Calculated properties

Mg2(BO3)F in Pnma, at 300 K / r2SCAN / cubic force at classical thermal amplitudes (% of harmonic): 14 / four-phonon percentage of the total scattering rate of heat-carrying phonons: 7 / tunnelling contribution as a percentage of thermal conductivity: 8
InSc2Se4 (001) in No. 63, half a layer of InSe termination above Se / r2SCAN / work function: 4.59 eV
ordered Hf0.6Ti0.4SSe in No. 8, biaxial ε∥ = -3%, (010) plane / HISS / calculated Eg: 0.77 eV
SrPdGa11 in C2/m / r2SCAN / bare intraband plasma frequency ħω_p: 5.75 eV / smallest principal value of unscreened ħω_p: 5.01 eV / first (lowest) plasmon energy: 13.43 eV / negative of the ratio of the real to the imaginary part of the permittivity at 633 nm: 0.82 / opaque-surface solar absorptance α_sol: 22 % / VLT (10 nm film): 11 %
As4Pd4V2Zr in No. 6 / r2SCAN / shortest Pd–As bond length: 2.42 angstrom / shortest V–As bond length: 2.51 angstrom / shortest Zr–As bond length: 2.72 angstrom
FrBiTe2 in R-3m / r2SCAN+rVV10 / energy separation between the two highest valence bands: 0.08 eV
I6NdY in No. 5 / r2SCAN+rVV10 shifted to the HSE06 gap / refractive index n for 589 nm light polarised normal to (001): 2.15 / a-axis refractive index at 589 nm: 2.19 / nb(589 nm): 2.19
CaZnGe in P63/mmc / r2SCAN / plasma frequency: 2.53 eV / square root of the mean-square Fermi velocity: 4.82 ×10⁵ m/s / resistivity–mean free path product (ρλ): 40.5 ×10⁻¹⁶ Ω m² / ħω_p,min: 2.23 eV / largest principal value of ωp: 2.66 eV / ρ × λ (best axis): 39.4 ×10⁻¹⁶ Ω m²
FeGa2Se4 in No. 111 / r2SCAN and PBEsol+U / elastic constant C11: 69.6 GPa / elastic constant C12: 44.6 GPa / elastic constant C13: 32.5 GPa / elastic constant C33: 68.8 GPa / elastic constant C44: 34.3 GPa / elastic constant C66: 44.2 GPa
kyanite (Al2O5Si), aluminum vacancy, site multiplicity 2, Wyckoff letter i, coordinates 0.04, 0.32, 0.3 / HSE06 / (-2/-1) defect level above the top of the valence band: 2.01 eV / (-2/-1) defect level below the bottom of the conduction band: 5.71 eV / (-3/-2) defect level above the top of the valence band: 2.78 eV / (-3/-2) defect level below the bottom of the conduction band: 4.94 eV
lithium niobite (LiNbO2) / r2SCAN / κL along a at room temperature (BTE, r2SCAN): 27.82 W m⁻¹ K⁻¹ / BTE-calculated b-direction phonon thermal conductivity κph at room temperature in r2SCAN: 27.82 W m⁻¹ K⁻¹ / lattice thermal conductivity along the c axis at room temperature (BTE, r2SCAN): 5.34 W m⁻¹ K⁻¹ / cutoff MFP giving half of the total lattice thermal conductivity at room temperature by the BTE with the r2SCAN meta-GGA: 21.5 nm / average LTC at room temperature excluding isotope scattering, from r2SCAN Boltzmann transport calculations: 20.63 W m⁻¹ K⁻¹ / Γ_4ph/Γ_total of heat-carrying phonons at room temperature (r2SCAN, BTE): 15.0 %
Al2GeSnSr3 in No. 44 / HSE06 / ΘD (elastic): 290.1 K
BaNiSi2 in No. 166 / r2SCAN / L* (CIELAB colour): 66 / a*: 1 / b* value: -3 / chroma (C*ab): 3
YAg2Al2 in P4/nmm / r2SCAN / shortest Ag–Al bond length: 2.48 angstrom / shortest Y–Ag bond length: 3.25 angstrom
CaCN2(01-12)/ZnF2(110) heterointerface / r2SCAN+rVV10 with HSE06 band edges / barrier height for holes going from CaCN2 to ZnF2: 4.20 eV / barrier height for electrons going from ZnF2 to CaCN2: 2.90 eV
ordered W0.5Mo0.5S2 in No. 38, substitutional fluorine impurity at the sulfur site, Wyck. 4d, x/a = 0, y/b = 0.12, z/c = 0.33 / r2SCAN+rVV10 with HSE06 band edges / ZPL (e⁻ capture at q = +1): 0.79 eV / reorganization energy for electron capture by the q = +1 defect: 0.28 eV / average phonon energy for electron capture in charge state +1: 18 meV / Huang–Rhys factor (lower bound) for electron capture in the +1 charge state: 15.1 / classical barrier for nonradiative electron capture in the +1 charge state: 0.23 eV / peak photon energy emitted if electron capture by the +1 charge state is radiative: 0.51 eV